Simulation summary

Q: What does DFT-HSE06 give for PbSnFe [Ima2, no. 46] (magnetic moments reversed on every other (100) plane)?
A: The total magnetic moment per atom is 0.00 μB/atom.

Task: estimate the r2SCAN+rVV10 with HSE06 band edges result for GaPO4(10-10) covered by Pd(111), lattice match 2 (remark: this method failed a lab check: a barrier's change between two metals on one substrate).
Answer: n-type Schottky barrier height 1.97 eV and p-type Schottky barrier height 4.74 eV

Q: What does PBEsol with spin–orbit coupling give for Ga2InAu2 [P6_3/mmc, no. 194]?
A: The resistivity at 300 K with current parallel to a is 11 micro-ohm cm and the c-axis resistivity at 300 K is 27 micro-ohm cm.

Task: estimate the HSE06 with spin–orbit coupling result for CB electrons in Ba3Sb2O [Pbam, no. 55].
Answer: thermoelectric power at 600 K and a carrier density of 1e+18 cm⁻³ -637 uV/K, thermoelectric power at 600 K and a carrier density of 1e+19 cm⁻³ -440 uV/K, thermoelectric power at 600 K and a carrier density of 1e+20 cm⁻³ -245 uV/K and thermoelectric power at 600 K and a carrier density of 1e+21 cm⁻³ -78 uV/K

Q: What does DFT-r2SCAN give for ZnAgPdCa [R3m, no. 160]?
A: The Pd–Zn nearest-neighbor distance is 2.58 Å, the Ag–Zn nearest-neighbor distance is 2.70 Å and the Ca–Pd nearest-neighbor distance is 2.97 Å.

Q: What does PET-OMAD-S (machine-learned potential) give for AlTi [P-6m2, no. 187]?
A: The mean atomic volume is 16.0 Å3/atom.

Q: What does r2SCAN+rVV10 give for Bi2OSe2 [Cmc21]?
A: The frequency of the highest phonon mode is 483 1/cm, the highest zone-center longitudinal optical phonon frequency is 483 1/cm, the first moment of the normalized phonon density of states is 146 1/cm, the Debye temperature from the mean phonon frequency is 280 K, the maximum phonon gap width Δω_max is 49 1/cm and the zero-point energy (ZPE) is 27.2 meV per atom.

Q: What does DFT-r2SCAN give for a CoFeGe2(201) slab [P2_1, no. 4]?
A: The surface formation energy is 1.27 J/m^2.

Q: What does r2SCAN with HSE06 band edges give for Cu on Zn's site in ZnCN2 [I-42d]?
A: The E_ZPL (electron capture, initial charge 0) is 2.68 eV, the relaxation energy for electron capture in charge state 0 is 0.45 eV, the mean phonon energy ħω for electron capture at q = 0 is 100 meV, the lower bound on the Huang–Rhys factor S for electron capture in charge state 0 is 4.6, the classical energy barrier to non-radiative electron capture by the defect in charge state 0 is 2.73 eV and the emission peak energy for radiative electron capture in charge state 0 is 2.23 eV.

Q: What does r2SCAN+rVV10 give for Pt(001) bonded to β-YF3-structured YF3(001) (remark: this method failed a lab check: a work of adhesion's change between two substrates)?
A: The interfacial work of separation is 0.720 J/m^2, the Wad (capped at 2γ_metal) is 0.718 J/m^2 and the angle of contact is 135 deg.

Q: What does HSE06 with spin–orbit coupling give for electrons in Sc2O2Se [P63/mmc]?
A: The max. power factor/τ (T = 300 K) is 7.1 ×10¹⁰ W/(m K² s), the max. power factor/τ (T = 600 K) is 20 ×10¹⁰ W/(m K² s) and the max. power factor/τ (T = 900 K) is 34 ×10¹⁰ W/(m K² s).

Task: estimate the r2SCAN+U result for VSnO4 [Cmmm, no. 65] (calculated at 600 K).
Answer: a-axis lattice thermal conductivity of a single 100 nm grain 8.0 W/mK, intragrain lattice thermal conductivity along b for a grain size of 100 nm 5.3 W/mK and intragrain lattice thermal conductivity along c for a grain size of 100 nm 10 W/mK

Task: estimate the DFT-r2SCAN result for PtPdCa3 [P2_1/c, no. 14].
Answer: 3d-projected local density of states at the Fermi level per eV per calcium atom 0.27, 4d-projected local density of states at the Fermi level per eV per palladium atom 0.075 and 5d-projected local density of states at the Fermi level per eV per platinum atom 0.090

Task: estimate the phonons alone in PBEsol, at 300 K, with spin-orbit coupling result for columbite IrO2.
Answer: ρph(300 K) with SOC 65.18 micro-ohm cm and electron λ_mfp (300 K, with SOC) 4.5 nm

Task: estimate the r2SCAN+rVV10 result for I41md TaAs(001) on P63/m Nb3S4(11-20).
Answer: shortest interatomic distance across the interface 2.28 Å

Task: estimate the DFT-PBEsol result for Pb3O4 [Pbam] (+0.75% biaxial strain in the (100) plane).
Answer: lowest q = 0 optical phonon frequency ν_opt (minus sign if imaginary) 30.01 1/cm, relative permittivity εr (electronic contribution, averaged over directions) 6.854 and directionally averaged long-wavelength refractive index 2.618
Measurements on unstrained Pb3O4 (minium, P42/mbc) find a refractive index of 2.4 (at 589 nm).

Task: estimate the DFT-r2SCAN result for SrPdPtIn5 [Imm2].
Answer: 4d-projected local density of states at the Fermi level per eV per strontium atom 0.25, 4d-projected local density of states at the Fermi level per eV per palladium atom 0.14, 5d-projected local density of states at the Fermi level per eV per platinum atom 0.18, 5s-projected local density of states at the Fermi level per eV per indium atom 0.045 and 5p-projected local density of states at the Fermi level per eV per indium atom 0.26

Task: estimate the DFT-r2SCAN result for Mo2BiAgO8 [I-4, no. 82] (remark: signs depend on the cell's orientation).
Answer: electronic contribution to the electro-optic coefficient r51 1.03 pm/V, electronic contribution to the electro-optic coefficient r63 -0.38 pm/V, electronic contribution to the electro-optic coefficient r41 -0.42 pm/V and electronic contribution to the electro-optic coefficient r13 0.94 pm/V

Task: estimate the r2SCAN+DMFT at 600 K with a fixed double counting, paramagnetic result for SnAlFe6 [P-6m2, no. 187] (double counting: fixed, bands: r2scan, kelvin: 600).
Answer: paramagnetic DMFT band gap 0.0 eV, max. long-lived local moment mz (DMFT, PM phase) 1.60 μ_B and largest equal-time local moment along one axis in DMFT 2.24 μ_B

Q: What does r2SCAN+rVV10 give for delta-ZnCl2?
A: The electron effective mass m* is 0.45 m0.

Task: estimate the DFT-r2SCAN result for PdCu3Al2 [Fddd].
Answer: density of states at the Fermi level 0.27 per eV per atom

Task: estimate the DFT-r2SCAN result for P in dilute solid solution in Ru2Si [Pnma, no. 62] (remark: it replaces Si; with a chemical potential of -1.32 eV for the replaced atom).
Answer: solution enthalpy referenced to the pure solute element -1.34 eV

Q: What does DFT-r2SCAN give for ReCe2C2 [Pnma, no. 62]?
A: The mean atomic volume is 17.4 Å3/atom.

Task: estimate the DFT-r2SCAN result for the random-alloy phase of Sc1.25Lu0.75O3 [Ia-3, no. 206].
Answer: mixing enthalpy ΔH_mix 14.1 meV per atom, interaction parameter Ω 0.150 eV per shared site, density 6.19 g/cm³ and departure of the cell volume from Vegard's law (positive if larger) 0.1 %

Q: What does DFT-r2SCAN give for CdAuLa [P-62m, no. 189]?
A: The CIELAB lightness L* is 81, the colour parameter a* is 1, the yellowness (b*) is 9 and the CIELAB chroma C* is 9.

Q: What does DFT-r2SCAN give for Ti4Co2In5 [P2/m]?
A: The average Bader charge of Ti is 1.21 e, the average Bader charge of Co is -1.29 e and the average Bader charge of In is -0.45 e.

Task: estimate the DFT-PBEsol result for NiCa2 [I4/mcm, no. 140] (cell parameters taken from Ca2Rh).
Answer: out-of-plane (c-axis) ρλ product 15.94 10⁻¹⁶ Ω m²

Task: estimate the PBEsol+DMFT at 600 K with a fixed double counting result for Pd4NiCoSi3 [Amm2, no. 38] (double counting: fixed, bands: pbesol, kelvin: 600).
Answer: magnetic-ion PDOS normalized to the total DOS at the poorer DMFT gap edge (0 when the gap is absent or determined by a wide band) 0.00 %

Task: estimate the r2SCAN+rVV10 shifted to the HSE06 gap result for pyrite-type CdSe2 [Pa-3].
Answer: direct absorption coefficient at 589 nm 14 per μm and ideal PCE at 0.5 μm absorber thickness (direct transitions only) 23.0 %

Task: estimate the DFT-r2SCAN result for ZnCuV2 [Pmma, no. 51].
Answer: C44 49.1 GPa, C55 97.8 GPa and C66 72.4 GPa

Task: estimate the r2SCAN+U shifted to the HSE06 gap result for Mn2CaO4 [Fddd, no. 70].
Answer: RI at 589 nm (along a) 2.16, n (E ∥ b, λ = 589 nm) 2.24 and refractive index along the c axis at 589 nm 1.88
Experiment gives Mn2CaO4 (marokite, Pbcm) a refractive index of 2.42 (single crystal, at 589 nm, middle principal value, approximate value) and a refractive index of 2.42 (single crystal, at 589 nm, greatest principal value, approximate value).

Q: What does DFT-r2SCAN give for TaTiBa2O6 [Fm-3m, no. 225]?
A: The mean atomic volume is 13.3 Å3/atom.